DFT results

| crystal | space group | method | remark | ΔHf [eV/atom] | experiment |
|---|---|---|---|---|---|
| TaRh3 | P63/mmc | DFT-LDA | doubtful: it includes the strain energy of another functional's geometry | -0.6 | - |
| SrCaTi4O8 | Amm2 | r2SCAN meta-GGA | - | -3.2 | - |
| FeSb8(BF4)7F36 | Pm | r²SCAN+rVV10 | - | -2.6 | - |
| Ni2Ge | Pnma | r2SCAN meta-GGA | - | -0.3 | formation enthalpy -110.1 kJ/mol, or -0.3804 eV/atom |
| Cd3Zn2TeSe4 | Cm | GAM | - | -0.5 | - |
| MgTaOsAl | F-43m | r2SCAN meta-GGA | - | -0.4 | - |
| Sr4Al2C | I41/amd | r2SCAN meta-GGA | - | 0.1 | - |
| Sc2TiN3 | Cmcm | r²SCAN+D3(BJ) | - | -2.2 | - |
| K2NaLaF6 | P4/mcc | HSE06 hybrid DFT | - | -3.3 | - |
| BaNiO2 | Cmcm | r²SCAN+U | - | -2.0 | - |
| Sc8Sb7Te | Fm-3m | r²SCAN+rVV10 | - | -1.2 | - |
| Sr2Zn2O2SeS | P3m1 | r2SCAN meta-GGA | - | -2.0 | - |
| Mg2Rh2Zn | P4/mbm | BEEF-vdW | doubtful: it includes the strain energy of another functional's geometry | -0.4 | - |
| HfZr2NbTe8 | P2/m | rVV10 | - | -0.7 | - |
| Ni3Co3Se8 | R-3m | r2SCAN meta-GGA | - | -0.4 | - |
| A15 Nb3Ir | - | revPBE+D3 | - | -0.4 | - |